SrBi2O4 in I41, tetragonal
functional: r2SCAN
elastic constant (C11): 70.8 GPa
elastic constant (C12): 31.7 GPa
elastic constant (C13): 44.2 GPa
elastic constant (C33): 104 GPa
elastic constant (C44): 9.4 GPa
elastic constant (C66): 26.4 GPa

C9H10O4 in P-1, triclinic
functional: r²SCAN+rVV10
elastic constant (C44): 6.4 GPa
elastic constant (C55): 13.5 GPa
elastic constant (C66): 11.5 GPa
elastic constant (C14): 0.1 GPa
elastic constant (C15): 14.9 GPa
elastic constant (C16): 4.0 GPa

Pb3(SeO3)2I2 in C2/c
functional: r2SCAN
elastic constant (C46): 0.2 GPa

PdGeTe in P213, cubic
functional: r2SCAN
elastic constant (C11): 180 GPa
elastic constant (C12): 54.1 GPa
elastic constant (C44): 32.5 GPa

Rb2Co3S4 in Ibam, orthorhombic
functional: r2SCAN
elastic constant (C11): 59.4 GPa
elastic constant (C12): 25.4 GPa
elastic constant (C13): 19.8 GPa
elastic constant (C22): 61.0 GPa
elastic constant (C23): 21.6 GPa
elastic constant (C33): 51.7 GPa

MnPd7 in Cmmm, orthorhombic
functional: r2SCAN
elastic constant (C11): 274 GPa
elastic constant (C12): 101 GPa
elastic constant (C13): 146 GPa
elastic constant (C22): 267 GPa
elastic constant (C23): 153 GPa
elastic constant (C33): 219 GPa

Ba3Pd2In9 in Immm, orthorhombic
functional: r2SCAN
elastic constant (C44): 28.2 GPa
elastic constant (C55): 30.4 GPa
elastic constant (C66): 26.4 GPa

ScRh5Al4 in P4/mmm, tetragonal
functional: r2SCAN
elastic constant (C11): 321 GPa
elastic constant (C12): 117 GPa
elastic constant (C13): 159 GPa
elastic constant (C33): 271 GPa
elastic constant (C44): 103 GPa
elastic constant (C66): 106 GPa

La4MgTe7 in Cm
functional: r²SCAN+rVV10
elastic constant (C11): 68.0 GPa
elastic constant (C12): 33.1 GPa
elastic constant (C13): 33.7 GPa
elastic constant (C22): 84.4 GPa
elastic constant (C23): 28.0 GPa
elastic constant (C33): 67.0 GPa

naldrettite (Pd2Sb)
functional: r2SCAN
elastic constant (C11): 138 GPa
elastic constant (C12): 118 GPa
elastic constant (C13): 119 GPa
elastic constant (C22): 216 GPa
elastic constant (C23): 117 GPa
elastic constant (C33): 225 GPa

Sc3MgO in Cmmm, orthorhombic
functional: r2SCAN
elastic constant (C44): 76.3 GPa
elastic constant (C55): 76.2 GPa
elastic constant (C66): 36.7 GPa

Mn(O2)F4 in P-1, triclinic
functional: r²SCAN+rVV10
elastic constant (C45): 1.0 GPa
elastic constant (C46): -1.6 GPa
elastic constant (C56): 4.2 GPa

ScTiCu4Al2 in I41/amd, tetragonal
functional: r2SCAN
elastic constant (C11): 183 GPa
elastic constant (C12): 108 GPa
elastic constant (C13): 110 GPa
elastic constant (C33): 179 GPa
elastic constant (C44): 96.2 GPa
elastic constant (C66): 97.4 GPa

Mg(VO)2(PO4)2·4H2O in I4/m, tetragonal
functional: r²SCAN+U
elastic constant (C16): 0.7 GPa

Ta2Nb3Ru in Cmmm
functional: r2SCAN
elastic constant (C44): 77.6 GPa
elastic constant (C55): 74.1 GPa
elastic constant (C66): 91.7 GPa

Yb2O2S in P-3m1
functional: r2SCAN
elastic constant (C11): 219 GPa
elastic constant (C12): 93.3 GPa
elastic constant (C13): 78.3 GPa
elastic constant (C33): 209 GPa
elastic constant (C44): 83.6 GPa
elastic constant (C14): 4.6 GPa

perovskite LaNiO3 in R-3c, rhombohedral
functional: r²SCAN+U
elastic constant (C11): 257 GPa
elastic constant (C12): 133 GPa
elastic constant (C13): 122 GPa
elastic constant (C33): 299 GPa
elastic constant (C44): 91.5 GPa
elastic constant (C14): 12.0 GPa

SrAu2SnSe4 in I222
functional: r²SCAN+rVV10 and r²SCAN
elastic constant (C11): 69.3 GPa
elastic constant (C12): 17.1 GPa
elastic constant (C13): 31.0 GPa
elastic constant (C22): 47.4 GPa
elastic constant (C23): 21.9 GPa
elastic constant (C33): 32.7 GPa

BaHfWN4 in P21/m, monoclinic
functional: r2SCAN
elastic constant (C11): 204 GPa
elastic constant (C12): 32.0 GPa
elastic constant (C13): 50.4 GPa
elastic constant (C22): 125 GPa
elastic constant (C23): 38.2 GPa
elastic constant (C33): 171 GPa

Ba3Nb16O23 in Cmmm, orthorhombic
functional: r2SCAN
elastic constant (C44): 92.7 GPa
elastic constant (C55): 102 GPa
elastic constant (C66): 79.5 GPa

Y2Fe2Al2C in C2/m
functional: r2SCAN
elastic constant (C11): 139 GPa
elastic constant (C12): 82.7 GPa
elastic constant (C13): 42.4 GPa
elastic constant (C22): 139 GPa
elastic constant (C23): 57.4 GPa
elastic constant (C33): 180 GPa

Zr2S in Pnnm
functional: r2SCAN
elastic constant (C11): 237 GPa
elastic constant (C12): 64.3 GPa
elastic constant (C13): 99.1 GPa
elastic constant (C22): 220 GPa
elastic constant (C23): 112 GPa
elastic constant (C33): 220 GPa

E-Mg3Cr2Al18
functional: r2SCAN
elastic constant (C11): 157 GPa
elastic constant (C12): 53.5 GPa
elastic constant (C44): 64.6 GPa

La2MgMoO6 in P-1
functional: r²SCAN+U
elastic constant (C44): 62.1 GPa
elastic constant (C55): 59.4 GPa
elastic constant (C66): 86.7 GPa
elastic constant (C14): -3.5 GPa
elastic constant (C15): 10.9 GPa
elastic constant (C16): 11.4 GPa